Simulation summary

formula  symmetry  method  remark  result
ZnSiN2  P-6m2  vdW-DF-cx  -  cell volume 46.14 Å³; number of formula units Z 1
orthorhombic InYBa₂Se₅  Cmc2₁, No. 36  vdW-DF3-opt2  -  cell volume 1058 Å³; number of formula units Z 4
hexagonal Al₃Co₂W₃  P6̄2m, No. 189  EAM (force field)  -  volume of the unit cell (Z = 1) 128.3 Å³; volume per atom 16.03 Å³
rhombohedral MoWSi₃C₅  R3m, No. 160  r²SCAN  -  cell volume V (hexagonal axes, 30 atoms) 341.2 Å³
trigonal Sn₂ZrSe₄Te₂  P3m1, No. 156  r2SCAN+D3(BJ)  -  unit cell volume (9 atoms) 251.3 Å³; volume per atom 27.93 Å³
hexagonal Sr₉O₇  P6̄m2, No. 187  r2SCAN+rVV10  -  unit cell volume (16 atoms) 326.4 Å³
monoclinic BiNa₅O₅  C2/m, No. 12  r²SCAN  -  cell volume 302.1 Å³; number of atoms in the cell 22
cubic ordered Sr₀.₇₅Ca₀.₂₅O  Pm3̄m, No. 221  GGA-PBEsol  -  unit cell volume (8 atoms) 129.4 Å³
rhombohedral ordered RuGe₀.₂₅Si₀.₇₅  R3, No. 146  GGA-PBEsol  -  unit cell volume (hexagonal axes) 316.9 Å³; number of atoms in the cell 24; volume per atom 13.21 Å³
Be4ReN5  I-4  r²SCAN  -  unit cell volume (20 atoms) 173.8 Å³; volume per atom 8.690 Å³
tetragonal ordered Sr₀.₅Ca₀.₅Si₂  I4̄m2, No. 119  r²SCAN  -  cell volume (12 atoms) 259.4 Å³
trigonal Ni₆Co₁₄Li  P3̄m1, No. 164  r²SCAN  -  unit cell volume (Z = 1) 225.3 Å³
trigonal Al₃Cu₂Ru  P3̄m1, No. 164  PET-MAD-S 1.6 (machine-learned potential)  -  unit-cell volume (Z = 1) 77.77 Å³
trigonal Al₃SbAs₂  P3m1, No. 156  PET-OMAD-S+D3(BJ) (machine-learned potential)  -  cell volume (Z = 2) 289.4 Å³
monoclinic potassium hexabromoiridate (K₂IrBr₆)  C2/m, No. 12  SevenNet-0 (machine-learned potential)  -  volume of the conventional unit cell 603.6 Å³; number of atoms in the cell 18; volume per atom 33.53 Å³
orthorhombic elemental bromine (Br)  Cmce, No. 64  SevenNet-0+D3(BJ) (machine-learned potential)  doubtful: it relaxed to a cell whose proportions differ from the given one's by over 8%  conventional cell volume 250.8 Å³; number of atoms in the cell 8
monoclinic Sn₂ZrS₂Se₄  C2/m, No. 12  rVV10  -  unit cell volume 465.0 Å³; number of formula units Z 2
NbReSTe3  P3m1  vdW-DF-cx  -  unit cell volume 142.2 Å³; number of formula units Z 1
HgGaSbTe  Pmn21  r2SCAN+rVV10  -  unit cell volume 249.8 Å³; number of atoms in the cell 8; volume per atom 31.22 Å³
Ho(OH)3  Imm2  r2SCAN+rVV10  -  volume of the conventional unit cell 127.7 Å³; number of atoms in the cell 14; volume per atom 9.120 Å³
Au7Cd2Ga2  C2/m  SevenNet-0 (machine-learned potential)  -  conventional cell volume 428.1 Å³; number of formula units Z 2
orthorhombic AlGa₂AsSb₂  Imm2, No. 44  PET-OMat-S (machine-learned potential)  -  cell volume V (12 atoms) 334.2 Å³; volume per atom 27.85 Å³
MgZnSn2O6  R3  GGA-PBE  -  unit-cell volume (hexagonal axes) 353.9 Å³; number of formula units Z 3
orthorhombic Pd₄La₃Si₄  Immm, No. 71  r²SCAN  -  conventional cell volume 451.1 Å³; number of atoms in the cell 22
tetragonal niobyl phosphate (NbPO₅)  P4/nmm, No. 129  MACE-MPA-0 (machine-learned potential)  -  cell volume V 179.4 Å³; number of formula units Z 2
monoclinic AlMoYC  C2/m, No. 12  r²SCAN  -  unit cell volume (96 atoms) 1557 Å³
Si5C3  P-43m  GGA-PBEsol  -  conventional cell volume 99.83 Å³; number of atoms in the cell 8; volume per atom 12.48 Å³
simple cubic elemental tin  -  GGA-PBEsol  -  unit cell volume 27.93 Å³; number of atoms in the cell 1
monoclinic La₄SiSeS₂  P2/m, No. 10  PET-OMat-S (machine-learned potential)  -  cell volume V (Z = 1) 219.9 Å³
orthorhombic PbSrBa  Pmc2₁, No. 26  r2SCAN+rVV10  -  unit-cell volume 492.7 Å³; number of formula units Z 4; volume per atom 41.06 Å³
trigonal AcEuO₂Se  P3m1, No. 156  r²SCAN  -  cell volume V 104.8 Å³; number of formula units Z 1; volume per atom 20.97 Å³
rhombohedral GaInSc₂O₆  R3, No. 146  SevenNet-l3i5 (machine-learned potential)  -  unit-cell volume (hexagonal axes) 354.4 Å³; number of atoms in the cell 30